Crystal & Symmetry & Method & Result & lab value \\
\hline
La8MgGa7O24 & P-1 & PBEsol & G 69 GPa; Young's modulus 181 GPa & - \\
PtBi$_{3}$ & Im$\bar{3}$ & r2SCAN+rVV10 & G 24 GPa; Young's modulus 65 GPa & - \\
PtAuTe$_{4}$ & C2/m & r2SCAN+rVV10 & G 33.2 GPa; Young's modulus 84.4 GPa; Poisson's ratio σ 0.27; mass density 9.79 g/cc; B 57.2 GPa; universal anisotropic index 1.4 & - \\
In3Se2S2 & C2/m & r²SCAN & G 29.2 GPa; Young's modulus 73.0 GPa; Poisson's ratio σ 0.25; mass density 5.60 g/cc; B 48.0 GPa; universal anisotropic index 0.21 & - \\
Rb$_{2}$K$_{3}$IrO$_{6}$ & C2/m & r²SCAN & G 18.2 GPa; Young's modulus 46.8 GPa; Poisson's ratio σ 0.29; mass density 4.47 g/cc; B 35.6 GPa; universal anisotropic index 2.0 & - \\
CsSnPS$_{4}$ & Pnma & r2SCAN+rVV10 & G 5.4 GPa; Young's modulus 15.0 GPa; Poisson's ratio σ 0.38; mass density 3.61 g/cc; B 19.9 GPa; universal anisotropic index 16 & CsSnPS4 (monoclinic): density = 3.5617 g/cm³ (100 K, calculated from X-ray cell) \\
La$_{6}$Bi$_{2}$AsTe$_{3}$ & C2/m & r2SCAN+rVV10 & G 31.8 GPa; Young's modulus 80.8 GPa; Poisson's ratio σ 0.27; mass density 6.97 g/cc; B 58.6 GPa; universal anisotropic index 2.1 & - \\
K$_{2}$Mn$_{3}$Po$_{4}$ & Ibam & r2SCAN+rVV10 & G 9 GPa; Young's modulus 24 GPa & - \\
CrNiAl$_{2}$ & P4/mmm & r²SCAN & G 77.2 GPa; Young's modulus 192 GPa; Poisson's ratio σ 0.24; mass density 5.31 g/cc; B 124 GPa; universal anisotropic index 4.0 & - \\
RbKSn$_{2}$ & I4$_{1}$/acd & r2SCAN+rVV10 & G 10 GPa; Young's modulus 24 GPa & - \\
Ba$_{2}$CdTe$_{3}$ & Pnma & r2SCAN+rVV10 & G 17 GPa; Young's modulus 45 GPa & - \\
ζ-Fe2N-type vanadium hemicarbide & - & r²SCAN & G 125 GPa; Young's modulus 324 GPa & - \\
SbAs$_{3}$Se$_{6}$ & P2$_{1}$ & r2SCAN+rVV10 & G 13 GPa; Young's modulus 33 GPa & - \\
Ti$_{8}$C$_{5}$ & R$\bar{3}$m & r²SCAN & G 123 GPa; Young's modulus 301 GPa & - \\
Ca2O6RuSc & P21/c, no. 14 & r²SCAN & G 90.8 GPa; Young's modulus 231 GPa; Poisson's ratio σ 0.27; mass density 4.52 g/cc; B 169 GPa; universal anisotropic index 0.15 & - \\
Sc$_{4}$AuC$_{2}$Sb & P$\bar{6}$m2 & r²SCAN & G 55.7 GPa; Young's modulus 143 GPa; Poisson's ratio σ 0.28; mass density 6.24 g/cc; B 109 GPa; universal anisotropic index 0.04 & - \\
CrIrO4 & I41md & r²SCAN & G 109 GPa; Young's modulus 286 GPa & - \\
Zr8C3O2 & C2/m & r²SCAN & G 95 GPa; Young's modulus 239 GPa & - \\
Ti$_{3}$Ir$_{2}$PdGaAl$_{2}$ & Amm2 & r²SCAN & G 86.8 GPa; Young's modulus 225 GPa; Poisson's ratio σ 0.29; mass density 9.20 g/cc; B 181 GPa; universal anisotropic index 0.09 & - \\
Ti10RhSb5 & I422 & r²SCAN & G 63.1 GPa; Young's modulus 163 GPa; Poisson's ratio σ 0.29; mass density 6.84 g/cc; B 132 GPa; universal anisotropic index 0.58 & - \\
LiAgFeNbO$_{5}$ & C2 & r²SCAN & G 28 GPa; Young's modulus 78 GPa & - \\
Fe$_{4}$AlGeSi$_{3}$ & P4mm & r²SCAN & G 145 GPa; Young's modulus 357 GPa & - \\
V$_{4}$Si$_{2}$C & Pbam & r²SCAN & G 125 GPa; Young's modulus 312 GPa & - \\
Zr3Ru & P4/mmm & r²SCAN & G 58.8 GPa; Young's modulus 152 GPa; Poisson's ratio σ 0.29; mass density 7.73 g/cc; B 121 GPa; universal anisotropic index 0.27 & - \\
CaCoIrGe2 & I-4m2 & r²SCAN & G 68.1 GPa; Young's modulus 169 GPa; Poisson's ratio σ 0.24; mass density 8.50 g/cc; B 107 GPa; universal anisotropic index 0.07 & - \\
Sn$_{2}$Si$_{2}$O$_{7}$ & P$\bar{1}$ & r²SCAN & G 53.5 GPa; Young's modulus 137 GPa; Poisson's ratio σ 0.28; mass density 4.88 g/cc; B 100 GPa; universal anisotropic index 0.79 & - \\
Rh$_{3}$IrAl$_{4}$ & Pmmm & r²SCAN & G 115 GPa; Young's modulus 294 GPa; Poisson's ratio σ 0.28; mass density 9.53 g/cc; B 224 GPa; universal anisotropic index 0.07 & - \\
Ta$_{3}$Re$_{2}$B$_{2}$ & Cmmm & r²SCAN & G 202 GPa; Young's modulus 500 GPa & - \\
La2Pd3InGa4 & P-4m2 & r²SCAN & G 30.4 GPa; Young's modulus 82.6 GPa; Poisson's ratio σ 0.36; mass density 8.05 g/cc; B 97.7 GPa; universal anisotropic index 0.98 & - \\
Tl$_{3}$I$_{2}$Br & Immm & r2SCAN+rVV10 & G 6.4 GPa; Young's modulus 17.4 GPa; Poisson's ratio σ 0.35; mass density 6.56 g/cc; B 19.4 GPa; universal anisotropic index 13 & - \\
ZrNb$_{5}$C$_{6}$ & C2/m & r²SCAN & G 207 GPa; Young's modulus 504 GPa; Poisson's ratio σ 0.22; mass density 7.55 g/cc; B 298 GPa; universal anisotropic index 0.16 & - \\
gallium antimonate & Cmmm & r²SCAN & G 110 GPa; Young's modulus 281 GPa; Poisson's ratio σ 0.28; mass density 6.56 g/cc; B 200 GPa; universal anisotropic index 1.4 & GaSbO4 (tetragonal, P42/mnm): density = 6.57 g/cm³ \\